HSE gives SrHfS3 (P21/m, #11) a theoretical E_g^dir of 1.85 eV, a theoretical SOC-corrected band gap of 1.83 eV and a theoretical minimum direct band gap with spin-orbit coupling of 1.85 eV.
HSE gives a P atom occupying a Ga site in a-Ga0.4O0.6 (mean of the individual site values) (remark: this method missed its lab check; a learned potential made the glass; only 1 of 6 sites gave a value) an ε_vert(+1→0) − E_VBM of 3.97 eV and an E_CBM − ε_vert(+1→0) of -0.11 eV.
r²SCAN predicts that Ca6O5F (C2/m, #12) has a V/N of 14 Å3/atom.
r2SCAN+rVV10 gives RbNaNbCl6 (P-31c) a V/N of 31 Å3/atom.